DFT results

| Crystal | Space group | Case | Method | Remark | Result |
|---|---|---|---|---|---|
| ordered HgS0.5Te0.5 | R3m | - | Stillinger-Weber (force field) | - | lowest zone-centre optic mode frequency (negative when imaginary) 45.12 cm^-1 |
| Sr2CaTe3 | P-3m1 | n-type conduction | r2SCAN+SOC | - | thermopower S with 1e+18 carriers/cm³ at 300 K -484 μV/K; thermopower S with 1e+19 carriers/cm³ at 300 K -288 μV/K; thermopower S with 1e+20 carriers/cm³ at 300 K -116 μV/K; thermopower S with 1e+21 carriers/cm³ at 300 K -30 μV/K |
| MoGeO4 | Pmmm | - | CHGNet 0.3.0 (machine-learned potential) | - | relative energy E_rel (reference: I41md ordering) 26.39 meV/atom |
| InAs | Cmcm | - | r2SCAN | - | density of states N(E) averaged over approximately E_F ± 0.4 eV 0.361 states/eV per atom |
| L21 DyAg2In | - | - | r2SCAN | - | EPC constant λ 0.39; partial λ of the lowest three phonon branches relative to λ_tot 56 %; superconducting T_c without 4f moments 0.12 K; anisotropic superconducting T_c neglecting 4f magnetic moments 0.13 K; McMillan T_c neglecting 4f magnetic moments 0.14 K; superconducting transition temperature from the Allen–Dynes equation without 4f moments 0.14 K |
| LiGaCl4 | P2_1/c | hole carriers | r2SCAN+SOC | The holes are so heavy that they may hop rather than move in bands, which the calculation assumes | thermopower S with 1e+18 carriers/cm³ at 600 K 814 μV/K; thermopower S with 1e+19 carriers/cm³ at 600 K 615 μV/K; thermopower S with 1e+20 carriers/cm³ at 600 K 417 μV/K; thermopower S with 1e+21 carriers/cm³ at 600 K 222 μV/K |
| HfN | P6_3/mmc | - | r2SCAN | - | interband ε_2 at 3 eV 7.9; interband ε_2 at 5 eV 6.6 |
| CaAl12O19 | P6_3/mmc | oxygen 1s core state | HSE06 | - | BE relative to the VBM 527.90 eV |
| C4H5O4NS | P-1 | - | r2SCAN+rVV10 | - | number of 2p electrons per carbon atom in filled states 2.6; DOS-weighted average of E − E_VBM over occupied C 2p states -4.61 eV; number of 1s electrons per hydrogen atom in filled states 0.6; DOS-weighted average of E − E_VBM over occupied H 1s states -5.17 eV; number of 2p electrons per oxygen atom in filled states 4.6; DOS-weighted average of E − E_VBM over occupied O 2p states -3.64 eV |
| CrPd3Au | C2/c | - | PBEsol | not the ground state | polycrystalline longitudinal sound velocity 4.446 km s⁻¹; aggregate shear-wave velocity V_S 2.073 km s⁻¹; Θ_D (elastic) 282.8 K |
| Zn2Cl3Br | Pmm2 | - | AFQMC | - | cohesion energy 2.692 eV per atom |
| Zr2InSn | P4/mmm | - | r2SCAN | - | computed VBM–CBM gap 0.0 eV |